Computed values

According to DFT-r2SCAN, GeC in R3m has a theoretical smallest direct gap of 3.625 eV.
At the DD-PBE0 level, Pb4SnTe5 in R-3m shows a theoretical smallest direct gap of 0.757 eV. In the lab, Pb0.8Sn0.2Te (alloy, Fm-3m) shows a band gap of 0.21 eV (300 K, p-type, near-surface region, from extrapolation of capacitance curve, electrolyte capacitance-voltage).